Calculated properties

CoI2 (cobalt(II) iodide) (space group I-43m); r2SCAN+U; magnetic moment: 0.00 μB/formula unit
NOCl (nitrosyl chloride) (space group Pnma); HSE06+D3; magnetic moment: 0.00 μB/formula unit
Mn2Ir (space group Cmmm); r2SCAN; magnetic moment: 0.00 μB/formula unit
RbCd4As3 (space group R-3m); r2SCAN+rVV10; magnetic moment: 0.00 μB/formula unit